DFT results

When the Sr-Al compound Sr₈Al [I4/mmm] is calculated with r2SCAN meta-GGA, the permittivity at 633 nm (ε1) is -7.5 and the permittivity at 633 nm (ε2) is 8.6.

We ran r2SCAN meta-GGA on Y5Mg [P4/mmm] and found that its permittivity at 633 nm (ε1) is -1.2 and its permittivity at 633 nm (ε2) is 15.